Simulation summary

Hf3Te2 [I4/mmm], single copper impurity atom / r²SCAN+rVV10 (remark: it replaces Hf) / solution energy referenced to the solute chemical potential at saturation 1.36 eV / ΔV on adding the solute -4.3 Å³ per solute atom
BaYbCo4O7 [Cc] / r²SCAN+U / Yb-projected spin moment magnitude from a calculation with spin-orbit coupling 0.84 μB / total spin moment M_spin with spin–orbit coupling (SOC) 1.91 μB per formula unit
Sc2Ir5SiB2 [P4/mbm] / r²SCAN + spin-orbit coupling (remark: The undoped crystal's own electrons and holes change the coefficient by 10 μV/K or more up to 10²¹ per cm³ at 300 K, up to 10²¹ at 600 K and up to 10²¹ at 900 K, and the second set's often at heavier doping and lower temperature too. Those values, of which some even have their sign reversed, hang on the overlap, and on giving electrons and holes the same relaxation time. r2SCAN can close a real gap. HSE06 gives these bands no gap) / intrinsic Seebeck coefficient along the a axis at 300 K -8 μV K⁻¹ / intrinsic Seebeck coefficient along the a axis at 600 K -18 μV K⁻¹ / intrinsic Seebeck coefficient along the a axis at 900 K -27 μV K⁻¹ / S_c (undoped, 300 K) -23 μV K⁻¹ / S_c (undoped, 600 K) -44 μV K⁻¹ / S_c (undoped, 900 K) -60 μV K⁻¹
CuPtPS2 [Cmc21], hole transport / r²SCAN + spin-orbit coupling (remark: The undoped crystal's own electrons and holes change the coefficient by 10 μV/K or more up to 10¹⁹ per cm³ at 300 K, up to 10¹⁹ at 600 K and up to 10²⁰ at 900 K, and the second set's often at heavier doping and lower temperature too. Those values, of which some even have their sign reversed, hang on the gap, and on giving electrons and holes the same relaxation time. r2SCAN usually makes a gap too narrow. HSE06 gives these bands a gap of 0.71 eV) / maximum power factor divided by relaxation time at 600 K with a Seebeck coefficient magnitude of at least 100 μV/K 8.2 ×10¹⁰ W/(m K² s) / maximum power factor divided by relaxation time at 900 K with a Seebeck coefficient magnitude of at least 100 μV/K 18 ×10¹⁰ W/(m K² s)
RhAuSb4 [P21/c] / HSE / calculated band gap including spin-orbit coupling 0.00 eV
Cs2CdI2Cl2 [I4/mmm] / r²SCAN+rVV10 / electron effective mass in the ab plane 0.47 mₑ / electron effective mass along the c axis 0.46 mₑ
Fr2NiF5 [P4/mmm] / r²SCAN+U / VB1–VB2 splitting in the spin channel of the VBM 0.35 eV
SnPtS4 [Pma2] / HSE / E_f -0.45 eV atom⁻¹
NaEu(C2O4)(SO3)·3H2O [P-1], (001) surface, ending in C over OH / r²SCAN+rVV10 / WF 3.43 eV
EuAgBi [P63/mmc] / r²SCAN+rVV10 / mean Bader charge on europium atoms 1.31 e / mean Bader charge on silver atoms -0.39 e / mean Bader charge on bismuth atoms -0.93 e
K2URuO6 [Fm-3m] / r²SCAN / n(Ru 4d) per atom summed over filled states 5.8 / DOS-weighted average of E − E_F over occupied Ru 4d states -4.06 eV / n(O 2p) per atom summed over filled states 4.7 / DOS-weighted average of E − E_F over occupied O 2p states -3.99 eV
ordered Hf0.25Ti0.75O2 [P-1] / r²SCAN shifted to the HSE06 gap / refractive index n along [010] at λ = 589 nm 2.35 / 589 nm refractive index along an indicatrix axis inclined at 15° to a 2.46 / refractive index (589 nm, 12° from c) 2.49
La2NiGa6 [Fm-3m], (1 1 1) face, 20.4 Å thick layer / GGA-PBEsol / E_surf 1.24 J/m2
Cs2SrCdCl6 [Fm-3m], (110) in-plane biaxial strain of -1.6% / HSE / calculated lowest direct bandgap 5.648 eV / strain energy per atom 3.036 meV atom⁻¹ / average in-plane normal stress (+ tensile, − compressive) -0.718 GPa
La2Ni3AuGa4 [P-4m2] / r²SCAN / Re(ε) at 633 nm -6.5 / imaginary part of the relative permittivity at 633 nm 16
Ca3AuIn3Ge2 [P-62m] / r²SCAN / bulk elastic modulus 59 GPa